DFT results

formula	space group	system	theory	theoretical band gap Eg [eV]
HgMg2S2Te	P3m1	+1% uniaxial strain along [0001]	hybrid DFT (HSE06)	0.36